## orthorhombic Sr3Sn2O7 in Cmcm
derived from a search for surface states (r2SCAN) results
remark: the crystal distorts in a learned potential
semilocal Eg(surface)/Eg(bulk): 95 %

## tetragonal ordered In0.75Al0.25P in I-42m
derived from a search for surface states (r2SCAN+rVV10) results
remark: may differ on a face or cut of like energy
semilocal Eg(surface)/Eg(bulk): 87 %

## monoclinic AgBeAlTe3 in Cc
derived from a search for surface states (r2SCAN+rVV10) results
semilocal Eg(surface)/Eg(bulk): 97 %